Crystal	Symmetry	Method	Remark	Result
NaZnO4	P2/m	SevenNet-l3i5 (machine-learned potential)	-	unit cell volume (Z = 1) 67.89 Å³; volume per atom 11.32 Å³
Ta5V3Mo4Os4	P-43m	DFT-PBEsol	-	cell volume 242.5 Å³; number of formula units Z 1
BaZrO3 (barium zirconate)	R-3	DFT-PBEsol	-	cell volume (hexagonal axes) 483.0 Å³; number of atoms in the cell 30
Cu-Ga-Al compound Cu9Ga2Al	P4/mmm	DFT (r2SCAN)	-	unit cell volume (Z = 1) 145.3 Å³
barium aluminum niobium oxide BaAlNbO5	C2/c	SevenNet-0 (machine-learned potential)	-	volume of the conventional unit cell (32 atoms) 469.2 Å³
SrPtH4	Immm	DFT-PBEsol	-	unit cell volume (12 atoms) 142.0 Å³; volume per atom 11.83 Å³
barium ruthenium tin oxide Ba2RuSnO6	P4/mmm	DFT-PBEsol	-	cell volume V (10 atoms) 133.8 Å³
potassium cadmium hafnium telluride K2CdHfTe4	P2/m	r2SCAN+rVV10	-	volume of the conventional unit cell (8 atoms) 261.7 Å³
Hf4AlPC2	P-6m2	DFT (r2SCAN)	-	conventional cell volume 127.1 Å³; number of atoms in the cell 8; volume per atom 15.88 Å³
L12 TaRh3	Pm-3m	DFT-PBEsol	-	unit cell volume (4 atoms) 56.90 Å³
Li-Pt-Al compound LiPtAl2	Fm-3m	DFT-PBEsol	-	conventional cell volume 220.2 Å³; number of formula units Z 4
BaZnBO3F	P-6	SevenNet-l3i5 (machine-learned potential)	-	unit cell volume (Z = 1) 99.54 Å³
indium gallium phosphide InGa2P3	Imm2	DFT-PBE	-	cell volume (12 atoms) 271.1 Å³
defect chalcopyrite HgIn2Te4	I-4	PBE0	-	conventional cell volume (Z = 2) 505.5 Å³; volume per atom 36.11 Å³
YSe2S	Cmcm	rev-vdW-DF2	-	unit cell volume 351.0 Å³; number of atoms in the cell 16
MgZnGe2O6	Cm	DFT-PBE	-	cell volume 231.5 Å³; number of formula units Z 2
CsSnClI2	Pmmm	PBE+D3(BJ)	-	unit-cell volume (Z = 1) 208.2 Å³
W-Re-Mo-Sn compound W4ReMo3Sn4	Amm2	hybrid DFT (HSE06)	-	unit-cell volume 439.6 Å³; number of atoms in the cell 24
InAl5PAs5	Pmm2	hybrid DFT (HSE06)	-	volume of the conventional unit cell 279.3 Å³; number of formula units Z 1
calcium lanthanum nitride CaLa2N	P-3m1	r2SCAN+rVV10	-	conventional cell volume 119.4 Å³; number of atoms in the cell 4
AgF3 (silver trifluoride)	R-3c	DFT (LDA)	doubtful: it relaxed to a cell whose proportions differ from the given one's by over 8%	unit cell volume (hexagonal axes, 24 atoms) 294.6 Å³; volume per atom 12.27 Å³
AgInS2 (silver indium sulfide)	Cm	DFT (r2SCAN)	-	unit cell volume (24 atoms) 532.6 Å³
Y-Ni-Li-Al compound Y3NiLi2Al3	P-62m	DFT-PBEsol	-	unit cell volume (9 atoms) 177.1 Å³
Ne (neon)	P63/mmc	PET-MAD-S 1.6+D3(BJ) (machine-learned potential)	-	unit cell volume 33.61 Å³; number of atoms in the cell 2